| compound | symmetry | method | result |
|---|---|---|---|
| AgO$_{2}$F | C222$_{1}$ | r²SCAN and HSE06 | effective e$_{33}$ along the optimum direction 0.41 C/m²; absolute value of the hydrostatic piezoelectric charge coefficient 0.0 pC/N; highest thickness coupling coefficient k_t² 7.0 % |
| strontium yttrium aluminum oxide SrYAl$_{3}$O$_{7}$ | Cmm2 | r²SCAN | effective e$_{33}$ along the optimum direction 0.71 C/m²; largest longitudinal piezoelectric modulus d 8.4 pC/N; maximum shear piezoelectric response d$_{shear}$ 20.1 pC/N; absolute value of the hydrostatic piezoelectric charge coefficient 2.3 pC/N; largest longitudinal piezoelectric voltage constant 84.6 mV m/N; highest thickness coupling coefficient k_t² 3.3 % |
| Cu3VSe4 | P-43m | r²SCAN | effective e$_{33}$ along the optimum direction 0.15 C/m²; largest longitudinal piezoelectric modulus d 3.7 pC/N; maximum shear piezoelectric response d$_{shear}$ 6.5 pC/N; absolute value of the hydrostatic piezoelectric charge coefficient 0.0 pC/N; largest longitudinal piezoelectric voltage constant 51.0 mV m/N; highest thickness coupling coefficient k_t² 0.5 % |
| GaSiAsSe | P3m1 | r²SCAN+rVV10 and r²SCAN | effective e$_{33}$ along the optimum direction 0.07 C/m²; largest longitudinal piezoelectric modulus d 1.7 pC/N; maximum shear piezoelectric response d$_{shear}$ 4.3 pC/N; absolute value of the hydrostatic piezoelectric charge coefficient 0.3 pC/N; largest longitudinal piezoelectric voltage constant 20.6 mV m/N; highest thickness coupling coefficient k_t² 0.1 % |